Calculated properties

At the r2SCAN+rVV10 level, Sr2GaAsSe5 [Cmc2_1, #36] (remark: has imaginary modes; without LO-TO splitting) shows a highest zone-center phonon frequency of 283 cm⁻¹.

According to r2SCAN+rVV10, EuGdSe2 [R-3m, #166] has a permittivity at 633 nm (ε1) of -1.1 and a permittivity at 633 nm (ε2) of 3.9.

At the r2SCAN+rVV10 level, TiAlN2(001) [rock salt (100)] covered by TiC(100) shows a work of separation of 4.48 J/m², a shortest distance across of 2.06 Å and a contact potential of 2.86 eV.

According to HSE06, Li2CdI4 [I-4, #82] has a calculated least direct gap of 3.96 eV, a calculated band gap with spin-orbit coupling of 3.61 eV and a calculated least direct gap with spin-orbit coupling of 3.61 eV.

According to r2SCAN+rVV10, CsZn5Cl11 [C2/m, #12] has an energy above hull of 63 meV/atom, a cohesive energy of 2.88 eV/atom and a density of 3.36 g/cm³.

At the PBEsol level, Ti2Ni2GeSi [R3m, #160] shows a bulk modulus of 166 GPa.

According to r2SCAN with HSE06 band edges, N on S's site in RhSbS3 [Pnma] (site 4c at 0.3 0.25 0.21) has a transition level above valence band (0/-1) of 0.30 eV and a transition level below conduction band (0/-1) of 0.94 eV.

At the r2SCAN level, Sr2Pt3O8 [R-3m, #166] shows an electronic permittivity of 5.13, an ionic permittivity of 3.63, a refractive index of 2.27, a birefringence of 0.548, a reflectance below the gap of 0.150 and an electronic polarisability of 25.7 Å³ per formula unit.

At the r2SCAN+rVV10 with HSE06 band edges level, CdCl2(0001)/Bi2O2Te(101) shows a valence offset (film less substrate) of -4.58 eV.

At the HSE06 level, C12O12Ru4S4 [I-43m, #217] shows a mean electron effective mass of 3.06 electron masses.

At the r2SCAN+U level, CrAm2TaO6 [C2/m, #12] shows a states at the Fermi level of 0.077 per eV per atom.

At the r2SCAN+U level, Rb2CuF4 [Cmce, #64] shows an electrons per atom (filled shells, Rb 4p) of 6.0, a band centre from the valence band top (filled shells, Rb 4p) of -8.35 eV, an electrons per atom (filled shells, Cu 3d) of 9.1, a band centre from the valence band top (filled shells, Cu 3d) of -2.67 eV, an electrons per atom (filled shells, F 2p) of 5.8 and a band centre from the valence band top (filled shells, F 2p) of -2.39 eV.

According to PBEsol, the (001) surface of Tc4GeSi [P4/mmm] has a work function of 4.7 eV.

According to r2SCAN, RbYO2 [R-3m, #166] (300 K) has a frequency below which heat is carried (50%) of 96 cm-1 and a frequency below which heat is carried (90%) of 221 cm-1.

According to r2SCAN+rVV10, Cs4CeY3Se8 [R-3m, #166] has a volume of 33 Å³ per atom.

According to r2SCAN, Mg4RhGa [I4/mcm] (remark: metallic, and in good metals electrons carry most of the heat) has a bulk over shear modulus of 3.26, a longitudinal sound speed of 4.76 km/s, a transverse sound speed of 2.22 km/s, a mean sound speed of 2.50 km/s, a Debye temperature of 278 K and a minimum lattice thermal conductivity of 0.71 W/(m K).

At the r2SCAN level, HgBeSe2 [P-4m2, #115] shows a calculated band gap of 1.0 eV.

According to PBEsol, CsGaS2-mC16 has a lowest optical phonon at the zone centre (negative if imaginary) of 30.35 cm⁻¹, a mean electronic relative permittivity of 3.945 and a long-wavelength refractive index (mean over directions) of 1.986.

According to r2SCAN, LiYSiO4 [P2_1/c, #14] has a static dielectric constant of 9.

According to r2SCAN+U, RbMnHfF7 [Cmcm, #63] has an energy above hull of 0.0 meV/atom, a density of 4.98 g/cm³ and a formation energy with spin-orbit coupling of -3.609 eV/atom.

According to r2SCAN, a (001)-oriented Ta2RuAu surface [P4/mmm, #123] (remark: on the Ta side of (001), next to Ta) has an energy of H2O's fragments side by side in r2SCAN of -3.31 eV.

At the r2SCAN level, Pd12Pt3In [P4/mmm, #123] shows a field gradient Vzz (In) of -1.06 ×10²¹ V/m², a field gradient's asymmetry (In) of 0.00, a quadrupole coupling size (In) of 19.8 MHz and a highest NQR line (In) of 3.30 MHz.

According to r2SCAN, Li5SnAs3 [C2/c, #15] has a mean Bader charge (Li) of 0.87 e, a mean Bader charge (Sn) of 0.66 e and a mean Bader charge (As) of -1.67 e.

At the HSE06 level, a (001)-oriented ScRu4Sn6 surface [I-42m, #121] (14.6 Å thick film) shows a density of states within about 0.2 eV of the Fermi level of 0.312 states/eV per atom.

At the r2SCAN level, Fe8Al [R-3, #148] shows a shear modulus of 79 GPa and a Young's modulus of 203 GPa.

According to HSE06, the (010) surface of NaLaNiWO6 [P21/m] (ending in half a plane of O over NaLaNiWO2, from the bulk band edges) has a surface ionization energy of 7.4 eV.

According to r2SCAN, amorphous Fe0.88B0.06P0.06 (remark: a learned potential made the glass) has a density of 7.361 g/cm³, a mean coordination of 12.44, a mean bond length of 2.555 Å and a formation energy of 0.040 eV/atom.

At the r2SCAN level, 6H-perovskite Ba3CaRu2O9 shows a log moment slope with log volume of 0.51 and a hydrostatic bulk modulus of 104 GPa.

According to r2SCAN, Pt2CuAl [Fm-3m] has a density of 14.51 g/cm³, a mean distance to the nearest neighbour of 2.614 Å, a lattice constant a of 6.038 Å and a shortest distance from Pt to another atom of 2.614 Å.

At the HSE06 level, YTaC2 [R-3m] shows a calculated band gap with spin-orbit coupling of 0.00 eV.

According to r2SCAN, FeNi3 [P-6m2] has a net magnetic moment of 1.2 μB per atom. When FeNi3 (Cu3Au type, Pm-3m) is measured, the saturation moment per atom is 1.2 μB (ordered, approximate).

At the r2SCAN level, double perovskite barium dysprosium niobate shows a formation energy of -3.4 eV per atom.